DFT-r2SCAN run on tetragonal O7 Pb1 Ta2 Tl2 [I4/mmm, no. 139] finished: electrons per atom (filled shells, Tl 6s) = 1.8, band centre from the valence band top (filled shells, Tl 6s) = -3.41 eV, electrons per atom (filled shells, Tl 6p) = 0.6, band centre from the valence band top (filled shells, Tl 6p) = -3.44 eV, electrons per atom (filled shells, Pb 6s) = 1.9, band centre from the valence band top (filled shells, Pb 6s) = -5.67 eV
DFT-r2SCAN run on monoclinic Co1 Ni6 Pd2 [C2/m, no. 12] finished: net moment = 0.78 μB per atom
DFT-r2SCAN run on CrB-type YCo [Cmcm] finished: log moment slope with log volume = 1.14, hydrostatic bulk modulus = 67.8 GPa
r²SCAN+U run on rhombohedral F6 Fe1 Rh1 [R-3, no. 148] finished: mean Bader basin volume (Fe) = 7.3 Å³, mean Bader basin volume (Rh) = 11.7 Å³, mean Bader basin volume (F) = 13.0 Å³
r²SCAN+rVV10 run on YSbS3 [P21/m], at 300 K finished: frequency below which heat is carried (50%) = 47 cm-1, frequency below which heat is carried (90%) = 138 cm-1
r²SCAN with HSE06 band edges run on orthorhombic O9 P2 Th2 [Cmce, no. 64], chlorine dopant on an oxygen site, Wyckoff position 4a at (0, 0, 0), chemical potentials most favourable to the defect finished: formation energy with Fermi level at valence band top (charge +1) = -3.00 eV, formation energy with Fermi level at valence band top (charge 0) = 2.25 eV, formation energy with Fermi level at valence band top (charge -1) = 8.59 eV
DFT-r2SCAN run on tetragonal Fe4 Pt1 [I4/m, no. 87], (310) facet finished: adsorption energy of whole N2 in r2SCAN = -0.91 eV
DFT-r2SCAN run on orthorhombic Al4 Au1 Ca2 Pd1 [Amm2, no. 38] finished: interband ε2 (3 eV) = 14, interband ε2 (5 eV) = 4.4
DFT-HSE06 run on monoclinic Br2 I4 Li1 U1 [C2/m, no. 12] finished: theoretical least direct gap = 2.01 eV
BEEF-vdW run on monoclinic Ge7 Pb1 Si1 Sn1 [Cm, no. 8] finished: volume = 26.9 Å³ per atom
HSE06 + spin-orbit coupling run on cubic ordered Hg0.25Zn0.75S [P-43m, no. 215], holes finished: highest power factor over relaxation time (300 K) = 17 ×10¹⁰ W/(m K² s), highest power factor over relaxation time (600 K) = 50 ×10¹⁰ W/(m K² s), highest power factor over relaxation time (900 K) = 86 ×10¹⁰ W/(m K² s)
DFT-r2SCAN run on rhombohedral B6 Co2 Pr5 [R-3m, no. 166] finished: shear modulus = 62.6 GPa, Young's modulus = 152 GPa, Poisson ratio = 0.21, density = 6.79 g/cm³, hydrostatic bulk modulus = 83.7 GPa, universal anisotropy index = 0.69
DFT-r2SCAN run on orthorhombic Mo1 Pt2 [Immm, no. 71] finished: states at the Fermi level per eV per atom of its element (Mo 4d) = 0.95, states at the Fermi level per eV per atom of its element (Pt 5d) = 0.34
r²SCAN + spin-orbit coupling run on triclinic H6 La1 O6 P3 [P-1, no. 2] finished: valence spin splitting = 0.00 meV, valence spin splitting coefficient α = 0.00 eV Å, conduction spin splitting = 0.00 meV, conduction spin splitting coefficient α = 0.00 eV Å
r²SCAN+D3(BJ)+SOC run on monoclinic Hf1 Se4 V1 [P2/m, no. 10] finished: net moment = 0.19 μB per atom
r²SCAN+rVV10 run on W(110) on corundum-type Al2O3(0001) (remark: this method failed a lab check: a work of adhesion's change between two substrates) finished: work of separation = 1.37 J/m², work of adhesion (at most twice the metal's surface energy) = 1.37 J/m², contact angle = 131 degrees